DFT results

At the r2SCAN+rVV10 level, NaCl-type cerium monophosphide shows a highest mode slope of 8.0 cm-1/GPa, a highest mode Gruneisen parameter of 2.26, a least Gruneisen parameter of modes from 50 cm-1 of 2.26 and a bulk modulus of 65 GPa.

According to DFT (r2SCAN), BaIn2 (Imma) has a highest mode slope of 5.8 cm-1/GPa, a highest mode Gruneisen parameter of 1.40, a least Gruneisen parameter of modes from 50 cm-1 of 0.9 and a bulk modulus of 34 GPa.

According to DFT (r2SCAN), AgBiSCl2 (Cmcm) has a highest mode slope of 8.6 cm-1/GPa, a highest mode Gruneisen parameter of 1.08, a least Gruneisen parameter of modes from 50 cm-1 of -1.6 and a bulk modulus of 39 GPa.

According to r2SCAN+rVV10, AgScP2Se6 (P-31c) has a highest mode slope of 2.5 cm-1/GPa, a highest mode Gruneisen parameter of 0.12, a least Gruneisen parameter of modes from 50 cm-1 of -0.1 and a bulk modulus of 24 GPa.

According to DFT (r2SCAN), post-perovskite CaRhO3 has a highest mode slope of 6.5 cm-1/GPa, a highest mode Gruneisen parameter of 1.85, a least Gruneisen parameter of modes from 50 cm-1 of 0.79 and a bulk modulus of 172 GPa.

According to DFT (r2SCAN), monoclinic disilver carbonate has a highest mode slope of 6.9 cm-1/GPa, a highest mode Gruneisen parameter of 0.21, a least Gruneisen parameter of modes from 50 cm-1 of -0.2 and a bulk modulus of 46 GPa.

According to DFT (r2SCAN), AgCuHgGeS4 (I-4) has a highest mode slope of 7.7 cm-1/GPa, a highest mode Gruneisen parameter of 1.45, a least Gruneisen parameter of modes from 50 cm-1 of 0.3 and a bulk modulus of 69 GPa.

At the DFT (r2SCAN) level, 3R-copper scandium oxide shows a highest mode slope of 5.4 cm-1/GPa, a highest mode Gruneisen parameter of 1.11, a least Gruneisen parameter of modes from 50 cm-1 of -0.3 and a bulk modulus of 143 GPa.

According to DFT (r2SCAN), InAlN2 (I-42d) has a highest mode slope of 6.6 cm-1/GPa, a highest mode Gruneisen parameter of 1.62, a least Gruneisen parameter of modes from 50 cm-1 of 0.1 and a bulk modulus of 174 GPa.

According to DFT (r2SCAN), Zr3ZnN (Cmcm) has a highest mode slope of 4.7 cm-1/GPa, a highest mode Gruneisen parameter of 1.27, a least Gruneisen parameter of modes from 50 cm-1 of 0.7 and a bulk modulus of 140 GPa.

According to r2SCAN+rVV10, RbBiS2 (R-3m) has a highest mode slope of 6.1 cm-1/GPa, a highest mode Gruneisen parameter of 1.05, a least Gruneisen parameter of modes from 50 cm-1 of 1.04 and a bulk modulus of 44 GPa.

At the DFT (r2SCAN) level, YAgSnS4 (Imma) shows a highest mode slope of 6.7 cm-1/GPa, a highest mode Gruneisen parameter of 1.28, a least Gruneisen parameter of modes from 50 cm-1 of -2.3 and a bulk modulus of 63 GPa.

At the DFT (r2SCAN) level, Sr10Al4Si6O (Immm) shows a highest mode slope of 8.3 cm-1/GPa, a highest mode Gruneisen parameter of 0.93, a least Gruneisen parameter of modes from 50 cm-1 of 0.26 and a bulk modulus of 44 GPa.

According to DFT (r2SCAN), bromopyromorphite (Pb5(PO4)3Br) has a highest mode slope of -1.2 cm-1/GPa, a highest mode Gruneisen parameter of -0.06, a least Gruneisen parameter of modes from 50 cm-1 of -0.6 and a bulk modulus of 57 GPa.

According to r2SCAN+rVV10, Ba2ZnS3 (Pnma) has a highest mode slope of 4.8 cm-1/GPa, a highest mode Gruneisen parameter of 0.74, a least Gruneisen parameter of modes from 50 cm-1 of 0.73 and a bulk modulus of 50 GPa.

According to r2SCAN+rVV10, skippenite (Bi2TeSe2) (R-3m) has a highest mode slope of 3.1 cm-1/GPa, a highest mode Gruneisen parameter of 0.54, a least Gruneisen parameter of modes from 50 cm-1 of 0.3 and a bulk modulus of 30 GPa.

At the DFT (r2SCAN) level, La2SiO4(CO3) (P-1) shows a highest mode slope of 6.6 cm-1/GPa, a highest mode Gruneisen parameter of 0.50, a least Gruneisen parameter of modes from 50 cm-1 of -1.1 and a bulk modulus of 110 GPa.